Computed values

MoVS2Se2 in P3m1 was studied in HSE06+D3(BJ), where its unit-cell volume (6 atoms) equals 105.4 Å³ and its volume per atom equals 17.56 Å³. RhY₃Se₂ in Immm, #71 was studied in r2SCAN, where its unit-cell volume equals 290.8 Å³ and its number of formula units Z equals 2. Within GFN1-xTB (tight binding), Al₄P₃As in Cm, #8 is found to have a unit-cell volume (16 atoms) of 342.9 Å³. Within PBE, LiCaMg2 in P4/mmm is found to have a unit-cell volume (Z = 1) of 103.3 Å³. Within PBEsol, Al₄NAs₂Sb in R3m, #160 is found to have a unit-cell volume (hexagonal axes, Z = 3) of 502.0 Å³ and a volume per atom of 20.92 Å³. ZnSr₂Ge₂O₇ melilite was studied in r2SCANh, where its unit-cell volume (Z = 2) equals 352.6 Å³. NbSrS₃ in Pm3̄m, #221 was studied in MACE-MPA-0 (machine-learned potential), where its unit-cell volume (Z = 1) equals 117.2 Å³. GePN3 in Amm2 was studied in r2SCAN, where its unit-cell volume equals 117.6 Å³, its number of formula units Z equals 2 and its volume per atom equals 11.76 Å³. PaCa₂Rb₃Te₆ in C2/m, #12 was studied in r2SCAN+rVV10, where its unit-cell volume equals 906.5 Å³ and its number of atoms in the cell equals 24. Within r2SCAN, Ru2NiSnSi2 in P4/mmm is found to have a unit-cell volume (6 atoms) of 80.66 Å³. Within PBEsol, Cd2SiO4 in P-3m1 is found to have a unit-cell volume (14 atoms) of 183.6 Å³. Within r2SCAN+rVV10, Cd₇Hg₃F₂₀ in C2/m, #12 is found to have a unit-cell volume of 792.6 Å³ and a number of atoms in the cell of 60. Cd₂HgZnTe₄ in C2, #5 was studied in Stillinger-Weber (force field), where its unit-cell volume equals 519.0 Å³ and its number of formula units Z equals 2. Within PBEsol, VTiO₃ in P2₁/m, #11 is found to have a unit-cell volume (Z = 2) of 100.4 Å³. tetragonal lanthanum oxide chloride in P4/nmm, #129 was studied in BLYP, where its unit-cell volume (Z = 2) equals 125.5 Å³ and its volume per atom equals 20.92 Å³. NiBaGe in Cmce, #64 was studied in r2SCAN, where its unit-cell volume equals 604.1 Å³, its number of formula units Z equals 8 and its volume per atom equals 25.17 Å³.